DFT results

Sc$_2$Ni$_2$Rh$_4$C (I4/mmm) by r2SCAN → Fermi-level DOS projected onto Sc 3d orbitals (per eV per Sc atom) 0.14, Fermi-level DOS projected onto Ni 3d orbitals (per eV per Ni atom) 0.76, Fermi-level DOS projected onto Rh 4d orbitals (per eV per Rh atom) 0.58, Fermi-level DOS projected onto C 2p orbitals (per eV per C atom) 0.11
V2Ru3Ge (Cmmm) by r2SCAN → Fermi-level DOS projected onto V 3d orbitals (per eV per V atom) 0.96, Fermi-level DOS projected onto Ru 4d orbitals (per eV per Ru atom) 0.24, Fermi-level DOS projected onto Ge 4s orbitals (per eV per Ge atom) 0.036, Fermi-level DOS projected onto Ge 4p orbitals (per eV per Ge atom) 0.038